DFT results

compound  space group  functional  remark  result
delafossite CuFeO2  -  r2SCAN  -  magnetic moment 0.00 μB per formula unit
Pd6Cd2B  Fm-3m  r2SCAN  -  magnetic moment 0.00 μB/formula unit
MgAu2O4  I4_1, no. 80  r2SCAN  -  total spin moment per formula unit 0.00 μB
K2CoO2  P2_1/c, no. 14  r²SCAN+U  -  total magnetic moment per formula unit 0.00 μB
W6Mn6C  Fd-3m, no. 227  r2SCAN  -  magnetic moment 0.00 μB/formula unit
Fe4PdNi5  Pmmm, no. 47  PBEsol  another spin order may be lower  total spin moment 14.17 μB per formula unit
Hf6Zn7  R-3m, no. 166  r2SCAN  -  magnetic moment per formula unit 0.00 μB
MnFeCoSn  F-43m, no. 216  PBEsol  another spin order may be lower  total spin moment 4.10 μB per formula unit
Cu12AsSe5  P1, no. 1  PBEsol  -  magnetic moment per formula unit 0.00 μB
K2CuVSe4  Fddd  r²SCAN+rVV10  -  net magnetic moment 0.00 μB per formula unit
Pd3Sc2S6  I-43m, no. 217  r²SCAN+rVV10  -  net magnetic moment 0.00 μB/formula unit
La4V3SiO16  P1, no. 1  r²SCAN+U  the magnetic order is undecided  total spin moment per formula unit 1.00 μB
TlFeO3  P6_3/mmc, no. 194  r²SCAN+rVV10  -  net magnetic moment 0.00 μB per formula unit
Cs5GdS4  Cmc2_1, no. 36  PBE  -  total magnetic moment 7.0 μB/formula unit
Mn3SeS2  P-62m, no. 189  r2SCAN  -  net moment per formula unit 0.00 μB
Sc2VPd3  P2/m, no. 10  PBEsol+SOC  another spin order may be lower  net magnetic moment 2.95 μB per formula unit
BiAl2AsO6  P-1  r²SCAN0  -  net moment 0.00 μB/formula unit
LiCuS  Cmcm, no. 63  r²SCAN+rVV10  -  net magnetic moment 0.00 μB/formula unit
ZrNb3Ge2  I4mm  PBEsol  -  magnetic moment per formula unit 0.00 μB
AlB2-type CrB2  -  LDA  other calculations of this phase find no net moment  magnetic moment 0.68 μB per formula unit
BaMgSnS4  Ama2  r²SCAN+rVV10  -  magnetic moment 0.00 μB/formula unit
Sr7Co2O10  Imm2, no. 44  r2SCAN  the magnetic order is undecided  net magnetic moment 3.12 μB per formula unit
MgSn2S3  Pnma, no. 62  HSE06  -  magnetic moment per formula unit 0.00 μB
Y2Mn2Se7  Fd-3m, no. 227  PBEsol  not the ground state  total spin moment 6.17 μB/formula unit
Hf2Ru5Ga2  P-3m1, no. 164  r2SCAN  the magnetic order is undecided  total spin moment 1.83 μB/formula unit
LiBiIn4Al4F30  P-1, no. 2  r²SCAN+rVV10  -  total magnetic moment 0.00 μB per formula unit
Ba6Ga2TeO12  Fmmm  r²SCAN+rVV10  -  total magnetic moment 0.00 μB/formula unit
ZnMnF4  I4_1md, no. 109  r²SCAN+U  -  total spin moment 0.00 μB/formula unit
Ag2CoAu9  C2/m, no. 12  r2SCAN  another spin order may be lower  net moment 2.06 μB/formula unit
AlGeTe3  P-31m, no. 162  r²SCAN+D4  -  total magnetic moment 0.00 μB/formula unit
KBaLuH6  P-6m2, no. 187  r²SCAN+rVV10  -  total magnetic moment per formula unit 0.00 μB
SmFe4Al8  I4/mmm, no. 139  r2SCAN  4f moments left out; the magnetic order is undecided  total magnetic moment per formula unit 7.24 μB